When ordered Cd0.6Hg0.4S0.6Se0.4 (C2) is calculated with PET-MAD-S 1.6 (machine-learned potential), the unit cell volume is 540.9 Å³, the number of atoms in the cell is 20 and the volume per atom is 27.05 Å³. We ran DFT (r2SCAN) on Ti5Ge2Si2 (Cmce) and found that its unit cell volume (Z = 4) is 570.6 Å³. When VLaP2 (Cm) is calculated with r2SCAN+rVV10, the unit cell volume (Z = 38) is 3168 Å³. When CdSiN2 (R3m) is calculated with DFT (LDA), the unit cell volume (hexagonal axes) is 140.9 Å³ and the number of atoms in the cell is 12. We ran MEAM (force field) on AlMg (P2/m) and found that its unit cell volume (Z = 3) is 118.9 Å³ and its volume per atom is 19.82 Å³. When InBAl2P4 (P3m1) is calculated with PBE+D3(BJ), the unit cell volume is 153.8 Å³ and the number of formula units Z is 1. When ZnMgB2O5 (P-1) is calculated with hybrid DFT (HSE06), the unit cell volume (Z = 2) is 174.1 Å³ and the volume per atom is 9.670 Å³. When RhCoNb6 (Pm-3) is calculated with MS0, the unit cell volume is 131.5 Å³ and the number of formula units Z is 1. When SnSi7 (P-43m) is calculated with GFN1-xTB (tight binding), the unit cell volume (8 atoms) is 183.7 Å³ and the volume per atom is 22.96 Å³. We ran DFT (r2SCAN) on GaCo3Mn2 (P-3m1) and found that its unit cell volume is 141.4 Å³, its number of formula units Z is 2 and its volume per atom is 11.78 Å³. When AgKGeF6 (P321) is calculated with hybrid DFT (HSE06), the unit cell volume is 465.2 Å³ and the number of atoms in the cell is 27. We ran DFT (LDA) on 2H-WSe2 (P63/mmc) and found that its unit cell volume is 116.7 Å³ and its number of atoms in the cell is 6. When ZnPdO2 (R-3m) is calculated with MACE-MPA-0 (machine-learned potential), the unit cell volume (hexagonal axes) is 146.3 Å³, the number of formula units Z is 3 and the volume per atom is 12.20 Å³. We ran DFT-PBEsol on BiGd2O2 (I4/mmm) and found that its unit cell volume is 202.2 Å³ and its number of formula units Z is 2. We ran DFT-PBEsol on B2 IrAl (Pm-3m) and found that its unit cell volume is 26.75 Å³, its number of atoms in the cell is 2 and its volume per atom is 13.37 Å³. When AgKSe (P4/nmm) is calculated with hybrid DFT (HSE06), the unit cell volume is 158.8 Å³ and the number of atoms in the cell is 6.